First-principles data

TaCrB4 in P6/mmm, hexagonal by r2SCAN → largest local spin moment inside an integration sphere 2.44 Bohr magnetons
La7Fe2Zn in P4/mbm, tetragonal by r2SCAN → largest local spin moment inside an integration sphere 2.51 Bohr magnetons, energy difference E_non-AM − EAM between the most stable non-altermagnetic and altermagnetic orders -69 meV per magnetic atom